Calculated properties

According to r2SCAN+D3(BJ), magnesium tin nitride in P-6m2 has a unit cell volume of 50.92 Å³ and a number of atoms in the cell of 4.